First-principles data

Calculations on LaCu2InO4 in P-3m1 (+1.5% biaxial strain in the (0001) plane) with r2SCAN meta-GGA yield a strain energy of 3.432 meV atom⁻¹ and an average in-plane normal stress (+ tensile, − compressive) of 2.253 GPa.
Calculations on Mg5Ni2Ga12 in Cmmm with r2SCAN meta-GGA yield a V/N of 16.8 Å³/atom.
With r2SCAN+U, we obtain for NaMnVO4 in Pnma a net spin moment of 0.00 Bohr magnetons per atom.
With r2SCAN with HSE06 band edges, we obtain for interstitial In in CaIn2F8 in C2/m (remark: further charges may be stable) an ε(+3/+1) − Ev of 4.50 eV and an Ec − ε(+3/+1) of 2.40 eV.
Calculations on Ag2HgGeTe3Se in Cm with r2SCAN+rVV10 yield an energy separation ΔE to the next valence band of 0.03 eV.
With HSE06 hybrid DFT, we obtain for SnGeO3 in R-3 a high-frequency dielectric constant of 3.72, an index of refraction of 1.93, a Δn of 0.006, a R (below Eg) of 0.101 and an αel of 9.49 Å³ per formula unit.
Calculations on Mn3Co4Al in I4/mmm with r2SCAN meta-GGA yield a principal component of the electric field gradient at the cobalt site of 0.80 ×10²¹ V/m², an electric field gradient asymmetry η at the cobalt nucleus of 0.97, an abs(CQ) for Co of 8.07 MHz, a highest Co NQR frequency of 1.56 MHz and a principal component of the electric field gradient at the aluminum site of 0.01 ×10²¹ V/m².
With r2SCAN meta-GGA, we obtain for NiIrPt2 in R3m a (ρλ)_max (worst transport axis) of 20.6 ×10⁻¹⁶ Ω m².
Calculations on a self-trapped hole in TiSnO3 in P21/m with r2SCAN+rVV10 yield a polaron self-trapping energy of 0.30 eV, an Et − Ev of 1.20 eV, a lattice distortion energy of 0.90 eV and a hopping activation energy Ea of 0.20 eV.
Calculations on Cr2(SO4)3 in R-3 with HSE06 hybrid DFT yield a calculated smallest direct gap of 4.87 eV.
Calculations on the point defect Cr_Ti in Ba2TiS4 in P21/m (in the growth that favours it most) with r2SCAN+rVV10 with HSE06 band edges yield a formation energy with the Fermi level at midgap of 0.33 eV.
With DD-RSH-CAM, we obtain for Ni on La's site in LaSeF in P63/mmc (remark: further charges may be stable) an ε(+1/-1) − Ev of 0.14 eV and an Ec − ε(+1/-1) of 2.92 eV.
Calculations on a-HfSiO4 with a crystalline HfYN2 metal gate with r2SCAN meta-GGA (remark: a learned potential made the glass; this method failed its lab check) yield a metal gate effective work function of 3.667 eV.
With DFT (PBEsol), we obtain for the (010) surface of Al2GaP2As in Imm2 (3.9 Å film) an E_surf of 0.72 J/m2.
With r2SCAN meta-GGA, we obtain for TiCuB in P-3m1 (-3% biaxial strain in the (0001) plane) a unit-cell parameter a of 2.896 Å, a c of 9.244 Å, a crystallographic density Dx of 6.045 g/cm^3, a ⟨dNN⟩ of 2.162 Å, a shortest B–neighbor distance in the first coordination shell of 1.672 Å and a longest B bond length in the first coordination shell of 1.672 Å.
With WC, we obtain for Mo2Mn3Si in R-3m (on the lattice of Nb2Mn3Si) a net spin moment of 0.78 Bohr magnetons per atom.
With r2SCAN+rVV10, we obtain for monolayer PdSe2 stacked on monolayer In2Se3-tet an interface binding energy of 13.0 meV/Å^2, a separation between the two sheets of 3.32 Å and an interface dipole energy of 0.0760 eV.
With DFT (PBEsol), we obtain for Pb substituting for Ge in ScAlGe in I4/mmm (1 in 10) a DOS near EF (about ±0.4 eV) of 0.416 states/eV per atom.
Calculations on NaMgRhH6 in F-43m with r2SCAN shifted to the HSE06 gap yield an absorption threshold for vertical transitions at α = 10 μm⁻¹ of 5.69 eV, a coefficient of direct absorption for 589 nm light of 0.00 per μm and an ideal PCE at 0.5 μm absorber thickness (direct transitions only) of 0.0 %.
With r2SCAN meta-GGA, we obtain for Ca7HfN6 in Ibam an elastic modulus c44 of 45.8 GPa, an elastic modulus c55 of 38.7 GPa and an elastic modulus c66 of 38.0 GPa.
With HSE06 hybrid DFT, we obtain for the point defect In_Si in a-Si42.86N57.14 (at.%) (mean over sites) (remark: this method missed its lab check in oxides; a learned potential made the glass; only 3 of 6 sites gave a value) a vertical transition level (-3 → -2) relative to the valence band maximum of 1.82 eV and a vertical defect level below Ec, charge state -3 to -2 of 2.44 eV.
With r2SCAN meta-GGA, we obtain for Pd3GaSb in P21/m a calculated bandgap energy of 0.00 eV.
Calculations on NiTi3S6 in R-3 with r2SCAN meta-GGA yield a pressure derivative of the highest mode frequency of 5.0 cm-1/GPa, a Grüneisen parameter γi of the highest-wavenumber mode of 0.87, a smallest Gruneisen parameter of phonon modes at 50 cm-1 and above of 0.83 and a K of 67 GPa.
Calculations on WMo2MnB4 in Amm2 with phonons alone in PBEsol, with the spins held in order, at 300 K yield a phonon-limited electron mean free path at room temperature of 5.5 nm and a resistivity due to electron-phonon scattering at room temperature of 24.53 uOhm cm.